At the r2SCAN+rVV10 level, tetragonal MnPd(001)/tetragonal MgAs4(101) shows a shortest distance across of 2.46 Å and an interface dipole of 0.249 eV.